First-principles data

r2SCAN predicts that beta-zirconium (space group Im-3m, cubic) has a density of 6.61 g/cm³, a cohesive energy of 5.56 eV/atom and a states at Fermi level of 1.69 per eV per atom. In experiments on it, the density is 6.45 g/cm³ (β, high-temperature phase, first solid formed on freezing). In experiments on Zr (P63/mmc), the cohesive energy is 6.31 eV per atom (heat of atomization). r²SCAN+rVV10 gives Cu$_2$MgO$_4$ (space group Fd-3m, cubic) a density of 5.05 g/cm³, an energy above competing phases of 25 meV/atom and a cohesive energy of 4.39 eV/atom. r2SCAN predicts that LiInRh4O8 (space group F-43m) has a density of 6.79 g/cm³, an energy above competing phases of 5 meV/atom and a cohesive energy of 4.67 eV/atom. r2SCAN predicts that Sr2Hf(CN2)4 (space group C2/m) has a density of 3.47 g/cm³, an energy above competing phases of 11 meV/atom and a cohesive energy of 6.06 eV/atom. r2SCAN predicts that KAg$_2$F$_7$ (space group C2, monoclinic) has a density of 4.08 g/cm³ and a cohesive energy of 2.86 eV/atom. r2SCAN predicts that K2SbO(PO4) (space group P4/nmm) has a density of 3.39 g/cm³, an energy above competing phases of 66 meV/atom and a cohesive energy of 4.52 eV/atom. r²SCAN+rVV10 gives tantalum monoboride (space group Fm-3m, cubic) a density of 13.30 g/cm³, a cohesive energy of 8.05 eV/atom and a states at Fermi level of 0.155 per eV per atom. Experiment gives TaB (Cmcm) a density of 14.3 g/cm³. r²SCAN+rVV10 gives YZrSb (space group I4/mmm, tetragonal) a density of 6.65 g/cm³, a cohesive energy of 5.33 eV/atom and a states at Fermi level of 0.93 per eV per atom.